Computed values

glassy GeSiTeSe (atomic ratio Ge:Si:Te:Se = 30:8:46.5:15.5) by hybrid DFT (HSE06) (remark: a learned potential made the glass) → calculated band gap excluding tail states 1.384 eV